tetragonal TaNb2Au2 (I4/mmm, No. 139) by r2SCAN -> states at Fermi level with spin-orbit coupling 0.71 per eV per atom